## Sr3CaMn2FeO10 (I4mm, no. 107)
r2SCAN+U results
volume scaling exponent of the magnetic moment: 0.42
bulk modulus −V(∂P/∂V): 154 GPa

## DyNiSn (Pnma)
r2SCAN meta-GGA results
Sn 5p PDOS per atom integrated over occupied states: 3.1
occupied Sn 5p band center relative to the Fermi level: -2.70 eV

## melt-quenched amorphous titanium aluminum lanthanum oxide (Ti0.63Al0.24La0.13O1.815)
r2SCAN+rVV10 results
remark: a learned potential made the glass; this method failed its lab check; its conductivities tend to be low
harmonic (Allen-Feldman) thermal conductivity at 600 K: 1.33 W/mK

## cadmium diarsenide (I4_122, no. 98)
r2SCAN meta-GGA results
magnetization M: 0.00 μB/atom

## orthorhombic Cs2P3 (001)/wolframite-type ZnWO4 (010) heterointerface
r2SCAN+rVV10 with HSE06 band edges results
valence-band edge of Cs2P3 above that of ZnWO4: 3.91 eV
conduction-band edge of Cs2P3 above that of ZnWO4: 0.95 eV

## SrAg2SiSe4 (I222)
r2SCAN+rVV10 and r2SCAN results
remark: signs depend on the cell's orientation
piezoelectric coefficient d14: 5.3 pC/N
piezoelectric coefficient d25: -0.3 pC/N
piezoelectric coefficient d36: -1.3 pC/N

## CdGeBr4 (C2/m, no. 12)
DD-PBE0 results
theoretical lowest direct bandgap: 3.960 eV

## Ba8PdAg2 (C2/m, no. 12)
r2SCAN meta-GGA results
second-order elastic constant C11: 22.2 GPa
second-order elastic constant C12: 10.3 GPa
second-order elastic constant C13: 8.5 GPa
second-order elastic constant C22: 18.8 GPa
second-order elastic constant C23: 8.5 GPa
second-order elastic constant C33: 23.6 GPa

## CaMgS2 (Cmcm, no. 63)
r2SCAN meta-GGA results
energy above the convex hull: 96 meV per atom
E_coh: 4.40 eV/atom
D_calc: 2.39 g/cm³

## (1 1 0)-oriented B2 ScPd surface
r2SCAN meta-GGA results
E_vac − EF: 3.61 eV

## NaTlFe2Cl8 (C2/m, no. 12)
HSE06 hybrid DFT results
size of the largest magnetic moment inside any iron atomic sphere: 3.94 Bohr magnetons
size of the largest magnetic moment inside any chlorine atomic sphere: 0.15 Bohr magnetons

## K4PbF6 (R-3c, no. 167), Pb 4f core level, reference: lead, in space group 225
r2SCAN meta-GGA results
core-level binding energy referenced to the VBM: 137.01 eV
BE shift: 0.11 eV
core-level binding energy shift due to initial-state effects: -2.51 eV
final-state contribution to the core-level shift: 2.62 eV